Simulation summary

compound	space group	system	functional	remark	result
BSiPN4	R3	+4.5% biaxial strain in the (10-10) plane	HSE06+BSE	-	binding energy of the lowest direct exciton 0.765 eV; energy of the lowest bright exciton 4.876 eV; refractive index at 589 nm with excitons 2.059
Cs2LiVCl6	No. 164	-	r2SCAN+U+rVV10	-	elastic constant (C11) 37.6 GPa; elastic constant (C12) 13.6 GPa; elastic constant (C13) 6.3 GPa; elastic constant (C33) 50.3 GPa; elastic constant (C44) 6.6 GPa; elastic constant (C14) 0.8 GPa
Nb5Si3	P63/mcm	-	r2SCAN	-	highest mode slope 3.7 cm-1/GPa; highest mode Gruneisen parameter 1.64; least Gruneisen parameter of modes from 50 cm-1 0.4; bulk modulus 195 GPa
GaHf3N2	No. 194	-	r2SCANh	-	density 12.48 g/cm³; energy above competing phases 59 meV/atom
a-Ni50Ti28B22	-	-	r2SCAN	a learned potential made the glass; this method failed its lab check	total thermal conductivity at 300 K 4.29 W/(m K); electronic thermal conductivity at 300 K 3.50 W/(m K); vibrational thermal conductivity at 300 K 0.79 W/(m K)
InNb4Te8	No. 44	-	r2SCAN+rVV10	-	formation energy -0.53 eV per atom
HgF	No. 139	under 2 GPa	HSE06+D3	-	lowest optical phonon at the zone centre (negative if imaginary) 39.98 cm⁻¹
NaSb	No. 14	-	r2SCAN+rVV10	-	electrons per atom (filled shells, Sb 5s) 1.7; band centre from the valence band top (filled shells, Sb 5s) -8.92 eV; electrons per atom (filled shells, Sb 5p) 3.8; band centre from the valence band top (filled shells, Sb 5p) -2.14 eV
Ag3TaS4	No. 215	Ag_i, growth conditions giving the lowest defect formation energy	r2SCAN+rVV10 with HSE06 band edges	further charges may be stable	formation energy with Fermi level in mid gap 1.19 eV
TiNb4S8	No. 194	-	r2SCAN	-	mean Bader charge (Ti) 1.76 e; mean Bader charge (Nb) 1.53 e; mean Bader charge (S) -0.99 e
Fe(SeO4)F	P-1	at 600 K	r2SCAN+U	-	frequency below which heat is carried in 100 nm grains (50%) 67 cm-1; frequency below which heat is carried in 100 nm grains (90%) 298 cm-1
C13H18BrNO2	No. 4	-	r2SCAN+rVV10	-	volume 9.2 Å³ per atom
La2Au3InGe4	No. 115	-	r2SCAN	-	field gradient Vzz (La) 3.95 ×10²¹ V/m²; field gradient's asymmetry (La) 0.44; quadrupole coupling size (La) 19.7 MHz; highest NQR line (La) 4.14 MHz; field gradient Vzz (In) -11.2 ×10²¹ V/m²; field gradient's asymmetry (In) 0.00
SbNS2Cl6	Immm	-	r2SCAN+rVV10	-	formation energy -0.53 eV per atom
ordered Cd0.5Zn0.5S	No. 33	Va_S, 4a position with (x, y, z) = (0.1, 0.14, 0.61)	DD-RSH-CAM	further charges may be stable	transition level above valence band (+2/0) 1.83 eV; transition level below conduction band (+2/0) 1.49 eV
Na5HF4	C2/m	-	PBEsol	-	volume 12.7 Å³ per atom